Calculated properties

- LaTiNO2 (space group I212121): AM05 unit-cell volume 242.6 Å³, number of formula units Z 4, volume per atom 12.13 Å³
- LiRhIn2 (space group #225): rev-vdW-DF2 unit-cell volume (16 atoms) 277.7 Å³
- Sc12MgCo6 (space group #204): r²SCAN unit-cell volume 738.7 Å³, number of formula units Z 2
- vacancy-ordered double perovskite Rb2TeBr6 (space group Fm-3m): r²SCAN+D4 unit-cell volume 1255 Å³, number of formula units Z 4
- Ge5Si3 (space group P3m1): GFN1-xTB (tight binding) unit-cell volume 373.4 Å³, number of formula units Z 2, volume per atom 23.34 Å³
- Sc5SeTe4 (space group R-3m): LDA unit-cell volume (hexagonal axes) 686.3 Å³, number of atoms in the cell 30
- HfZrNb2V4Ge4 (space group #107): r²SCAN unit-cell volume 382.4 Å³, number of formula units Z 2
- TaMoS2Se2 (space group #26): r²SCAN+rVV10 unit-cell volume 243.8 Å³, number of atoms in the cell 12, volume per atom 20.31 Å³
- Fe (space group #166): EAM (force field) unit-cell volume (hexagonal axes, 9 atoms) 110.7 Å³, volume per atom 12.30 Å³
- Li2YInSeS3 (space group #6): r²SCAN unit-cell volume (Z = 1) 162.7 Å³
- Li2YIO6 (space group R-3): r²SCAN unit-cell volume (hexagonal axes, 30 atoms) 346.5 Å³, volume per atom 11.55 Å³
- Ta8In (space group #139): MS0 unit-cell volume (18 atoms) 323.0 Å³, volume per atom 17.95 Å³
- V3SbRh12 (space group #229): PBEsol unit-cell volume (Z = 2) 440.4 Å³
- Sr3Nb2As4 (space group #3): r²SCAN unit-cell volume 1958 Å³, number of formula units Z 8
- AuVO4 (space group #15): r²SCAN unit-cell volume 299.0 Å³, number of formula units Z 4
- Pd5Sn (space group #155): MACE-MPA-0 (machine-learned potential) unit-cell volume (hexagonal axes) 291.7 Å³, number of formula units Z 3